{"compound": "AgWO3", "space_group": "Pm-3m, No. 221", "system": "(2 2 1) slab", "method": "r²SCAN", "work function [eV]": 4.44}
{"compound": "Ta2CN", "space_group": "P4/mmm, No. 123", "system": "(1 1 0) slab, outermost layer Ta2CN, subsurface Ta2CN", "method": "r²SCAN", "work function [eV]": 3.53}
{"compound": "Ce3AlC", "space_group": "Pm-3m", "system": "(111) surface, ending in C over Ce3Al", "method": "r²SCAN", "work function [eV]": 3.42}
{"compound": "BaCa14Mg", "space_group": "Amm2, No. 38", "system": "(1 0 0) slab, outermost layer Ca, subsurface 2 Ca, Ca and 4 Ca", "method": "r²SCAN", "work function [eV]": 3.03}
{"compound": "Pt2ZrAl", "space_group": "P63/mmc", "system": "(0001) surface, ending in Zr over Pt", "method": "r²SCAN", "work function [eV]": 2.75}
{"compound": "EuHg3", "system": "(0001) film, about 8 Å thick", "method": "PBEsol", "remark": "not the ground state", "work function [eV]": 3.76}
{"compound": "IrSb2", "space_group": "P21/c, No. 14", "system": "(0 1 0) slab, 9.8 Å slab", "method": "LDA", "work function [eV]": 4.86}
{"compound": "Ag2AlF6", "space_group": "P21/c, No. 14", "system": "(0 1 0) slab, outermost layer a half-occupied layer of F, subsurface F, F, Ag, Al, Ag, F, F, 2 F and F", "method": "r²SCAN", "work function [eV]": 7.37}
{"compound": "Zr6C5O", "space_group": "C2/m", "system": "(010) surface, 4.9 Å film", "method": "LDA", "work function [eV]": 3.88}
{"compound": "ordered Sr0.5Ca0.5Ga", "space_group": "Amm2, No. 38", "system": "(0 1 0) slab, 8.5 Å slab", "method": "r²SCAN", "work function [eV]": 2.73}
{"compound": "rock salt LaP", "system": "(1 0 0) slab, outermost layer LaP, subsurface LaP", "method": "r2SCAN+rVV10", "work function [eV]": 3.84}
{"compound": "ZrV2Ga4", "space_group": "I4/mmm, No. 139", "system": "(1 1 0) slab, outermost layer ZrGa2, subsurface Ga", "method": "r²SCAN", "work function [eV]": 3.95}